Calculated properties

| compound | space group | theory | mean interband ε2 from 800 to 2500 nm |
|---|---|---|---|
| rhombohedral Gd₂Fe₁₇ | - | r2SCAN | 40 |
| intermetallic PrCuIn | P6̄2m, No. 189 | r2SCAN | 34 |
| YNiGa3 | Pnma | r2SCAN | 36 |
| yttrium cobalt germanide (YCoGe₂) | Cmcm, No. 63 | r2SCAN | 22 |
| intermetallic PaCo₂Ir | P4/mmm, No. 123 | r2SCAN | 17 |
| Sc3Zr3TiN8 | R-3m | r2SCAN | 0.69 |
| intermetallic Ti₄NbCo₃ | Pmmm, No. 47 | r2SCAN | 36 |
| intermetallic Sc₃ZnGa₂ | P3̄m1, No. 164 | r2SCAN | 18 |
| intermetallic BaMgInAl₂ | Imm2, No. 44 | r2SCAN | 27 |
| CaSb2P | P4mm | r2SCAN+rVV10 | 10 |
| Hf2NiPd3 | P4mm | r2SCAN | 21 |
| SrRu2Ge2B | P4/mmm | r2SCAN | 17 |
| intermetallic NbCuGa | I4/mmm, No. 139 | r2SCAN | 26 |
| SrMgPdGe2 | I-4m2 | r2SCAN | 22 |
| intermetallic Ti₄MoCo₅ | P4/mmm, No. 123 | r2SCAN | 25 |
| intermetallic SrMgAu₁₁ | C2/m, No. 12 | r2SCAN | 45 |
| lutetium iridium germanide (LuIrGe) | Pnma, No. 62 | r2SCAN | 22 |
| calcium gallium germanide (Ca₂GaGe) | P2₁/m, No. 11 | r2SCAN | 7.1 |
| yttrium palladium arsenide (YPdAs) | P6₃/mmc, No. 194 | r2SCAN | 12 |
| Ba2Ag3InGe4 | P-4m2 | r2SCAN | 23 |
| intermetallic Sc₂IrCuGa₄ | Amm2, No. 38 | r2SCAN | 28 |
| intermetallic Ca₄PtAu₃ | Pmm2, No. 25 | r2SCAN | 17 |
| calcium platinum boride (CaPt₂B) | P6₂22, No. 180 | r2SCAN | 30 |
| intermetallic Ni₄Cu₅ | I4/mmm, No. 139 | r2SCAN | 31 |
| Mg₂Rh₅Si₂As | P4/mbm, No. 127 | r2SCAN | 36 |
| MgCu4ZnGa2 | P4/mmm | r2SCAN | 9.3 |
| Cu3AgAu4 | Pmma | r2SCAN | 20 |
| intermetallic Y₃IrPt₂In₃ | P6̄2m, No. 189 | r2SCAN | 30 |
| intermetallic Ca₃Rh₂Bi₄ | C2/m, No. 12 | r2SCAN+rVV10 | 32 |
| intermetallic NdIrIn₂ | Cmcm, No. 63 | r2SCAN | 25 |
| platinum zinc antimonide (Pt₉ZnSb₂) | P4/mmm, No. 123 | r2SCAN | 24 |
| calcium gallium silicide (Ca₄Ga₂Si₅) | P2/m, No. 10 | r2SCAN | 26 |